MS-PBEl gives Pt3Cd [R-3m] a volume of the unit cell (hexagonal axes) of 189.2 Å³ and a number of atoms in the cell of 12.

HSE06 gives Ba5MgSc2Mo2O15 [P63/mmc] a volume of the unit cell of 689.0 Å³ and a number of formula units Z of 2.

r²SCAN+U+rVV10 gives MnFeO2(OH) [Pnma] a volume of the unit cell (Z = 4) of 231.1 Å³.

optB88-vdW predicts that ZrTaRu2 [Fm-3m] has a volume of the unit cell (Z = 4) of 267.3 Å³ and a volume per atom of 16.71 Å³.

r2SCAN gives La2ScZrO [P4/mmm] a volume of the unit cell of 119.2 Å³ and a number of formula units Z of 1.

r2SCAN gives TiW2NbSi4 [Pmm2] a volume of the unit cell of 119.3 Å³ and a number of formula units Z of 1.

AM05 gives RbH2PO4 [P21/m] a volume of the unit cell of 213.4 Å³ and a number of formula units Z of 2.

r2SCAN gives FrBH4 [F-43m] a volume of the unit cell of 422.2 Å³ and a number of atoms in the cell of 24.

Stillinger-Weber (force field) predicts that Cd2SeTe [P3m1] has a volume of the unit cell of 122.9 Å³, a number of atoms in the cell of 4 and a volume per atom of 30.73 Å³.

LDA gives InNa3S2 [Pmmm] a volume of the unit cell (Z = 1) of 155.0 Å³.

SevenNet-0 (machine-learned potential) gives Zr3B4 [Immm] a volume of the unit cell (14 atoms) of 172.2 Å³.

RPBE predicts that In2GaAlSb4 [Pmm2] has a volume of the unit cell of 273.1 Å³, a number of formula units Z of 1 and a volume per atom of 34.13 Å³.

r2SCAN predicts that NaBiNi2O6 [P312] has a volume of the unit cell (10 atoms) of 132.9 Å³ and a volume per atom of 13.29 Å³.

r2SCAN gives V5MoMn4 [P4/mmm] a volume of the unit cell (10 atoms) of 134.7 Å³.

r2SCAN gives Mg5CuAg4 [P4/mmm] a volume of the unit cell of 174.5 Å³, a number of atoms in the cell of 10 and a volume per atom of 17.45 Å³.

r2SCAN gives HfIr3 [P63/mmc] a volume of the unit cell of 123.4 Å³, a number of formula units Z of 2 and a volume per atom of 15.42 Å³.

SevenNet-l3i5 (machine-learned potential) predicts that Ru3Pt3Ag4Cu4 [P-1] has a volume of the unit cell of 211.0 Å³ and a number of formula units Z of 1.

r2SCAN gives Y2AgIn2 [P4/mbm] a volume of the unit cell of 255.4 Å³, a number of atoms in the cell of 10 and a volume per atom of 25.54 Å³.

PBEsol predicts that TiCr3N4 [Pm-3m] (remark: not the ground state) has a volume of the unit cell of 69.84 Å³ and a number of atoms in the cell of 8.

PBE predicts that TaMoAs4 [P1] has a volume of the unit cell (Z = 1) of 106.8 Å³ and a volume per atom of 17.80 Å³.

SevenNet-0 (machine-learned potential) predicts that Ca3ZnSe4 [Pm-3m] has a volume of the unit cell (8 atoms) of 198.6 Å³.

LDA predicts that Mg3Bi [Pm-3m] has a volume of the unit cell (Z = 1) of 92.52 Å³.

r2SCAN predicts that HfCu6Al6 [Immm] has a volume of the unit cell (26 atoms) of 357.2 Å³ and a volume per atom of 13.74 Å³.

PET-OMat-S (machine-learned potential) gives LaIrAu [P-6m2] a volume of the unit cell (3 atoms) of 71.35 Å³ and a volume per atom of 23.78 Å³.